Simulation summary

We ran r²SCAN on ScZrInN (P3̄m1) and found that its volume is 17.4 Å³ per atom.

We ran r²SCAN on Rb₂PbSnO₃ (R3m) and found that its volume is 24.0 Å³ per atom.